At the r2SCAN+rVV10 with HSE06 band edges level, TiO2 (110) (P42/mnm) on an YPtSb (110) substrate shows a valence offset (film less substrate) of -3.09 eV and a conduction offset (film less substrate) of -0.360 eV.
At the r2SCAN+rVV10 with HSE06 band edges level, KN3 (112) on a TiO2 (112) (I41/amd) substrate shows a valence offset (film less substrate) of 0.88 eV and a conduction offset (film less substrate) of 2.80 eV.
According to r2SCAN+rVV10 with HSE06 band edges, P-3c1 Mg4Ta2O9(0001) on P42/mnm GeO2(101) has a valence offset (film less substrate) of 2.10 eV and a conduction offset (film less substrate) of 4.23 eV.
According to r2SCAN+rVV10 with HSE06 band edges, InSb (111)A on a NbBO4 (110) substrate has a valence offset (film less substrate) of 4.08 eV and a conduction offset (film less substrate) of -0.13 eV.
According to r2SCAN+rVV10 with HSE06 band edges, tetragonal GeO2 (100) on a Sb2Te3 (0001) substrate has a valence offset (film less substrate) of -3.71 eV and a conduction offset (film less substrate) of -0.169 eV.
According to r2SCAN+rVV10 with HSE06 band edges, SrMg2Bi2 (0001) on a Sb2Te3 (0001) substrate has a valence offset (film less substrate) of 0.864 eV and a conduction offset (film less substrate) of 1.22 eV.
At the r2SCAN+rVV10 with HSE06 band edges level, Lu2Si2O7 (110) on an IrF3 (11-20) substrate shows a valence offset (film less substrate) of -1.85 eV and a conduction offset (film less substrate) of 1.65 eV.
At the r2SCAN+rVV10 with HSE06 band edges level, Ba5Nb4O15 (0001) on a LiCoO2 (0001) substrate shows a valence offset (film less substrate) of -2.03 eV and a conduction offset (film less substrate) of -2.18 eV.